Compound & Symmetry & Theory & Result \\
\hline
PdPt4Zn5 & P4/mmm & r²SCAN & mean Bader charge on palladium atoms -0.45 e; mean Bader charge on platinum atoms -0.68 e; mean Bader charge on zinc atoms 0.63 e \\
C8H7BF4O2Si & P-1 & r2SCAN+rVV10 & mean Bader charge on hydrogen atoms 0.13 e; mean Bader charge on silicon atoms 3.02 e; mean Bader charge on boron atoms 2.31 e; mean Bader charge on carbon atoms -0.06 e; mean Bader charge on oxygen atoms -1.54 e; mean Bader charge on fluorine atoms -0.67 e \\
AcInPuO6 & P-31c, No. 163 & r2SCAN+U & mean Bader charge on indium atoms 1.97 e; mean Bader charge on actinium atoms 2.41 e; mean Bader charge on plutonium atoms 2.67 e; mean Bader charge on oxygen atoms -1.18 e \\
ZnIn2 & Fm-3m, No. 225 & r²SCAN & mean Bader charge on zinc atoms -0.25 e; mean Bader charge on indium atoms 0.13 e \\
C10H10O2S2 & C2/c, No. 15 & r2SCAN+rVV10 & mean Bader charge on carbon atoms 0.09 e; mean Bader charge on hydrogen atoms 0.09 e; mean Bader charge on oxygen atoms -1.17 e; mean Bader charge on sulfur atoms 0.25 e \\
Mg3NiRh2Zn3 & P-62m, No. 189 & r²SCAN & mean Bader charge on magnesium atoms 1.58 e; mean Bader charge on nickel atoms -0.71 e; mean Bader charge on rhodium atoms -1.73 e; mean Bader charge on zinc atoms -0.19 e \\
V2Co3Ga & Cmmm, No. 65 & r²SCAN & mean Bader charge on vanadium atoms 0.99 e; mean Bader charge on cobalt atoms -0.69 e; mean Bader charge on gallium atoms 0.08 e \\
SrAg6In4 & P-6 & r²SCAN & mean Bader charge on strontium atoms 1.42 e; mean Bader charge on silver atoms -0.37 e; mean Bader charge on indium atoms 0.19 e \\
K2CdZrSe4 & P2/m, No. 10 & r2SCAN+rVV10 & mean Bader charge on potassium atoms 0.79 e; mean Bader charge on cadmium atoms 0.90 e; mean Bader charge on zirconium atoms 2.10 e; mean Bader charge on selenium atoms -1.14 e \\
Ag4SF3 & P2/c, No. 13 & r²SCAN & mean Bader charge on silver atoms 0.71 e; mean Bader charge on sulfur atoms -0.55 e; mean Bader charge on fluorine atoms -0.76 e \\
C11H21NO7 & P2_1, No. 4 & r2SCAN+rVV10 & mean Bader charge on carbon atoms 0.49 e; mean Bader charge on hydrogen atoms 0.21 e; mean Bader charge on oxygen atoms -1.21 e; mean Bader charge on nitrogen atoms -1.33 e \\
W4MoCr & P4/mmm, No. 123 & r²SCAN & mean Bader charge on tungsten atoms -0.10 e; mean Bader charge on molybdenum atoms 0.09 e; mean Bader charge on chromium atoms 0.30 e \\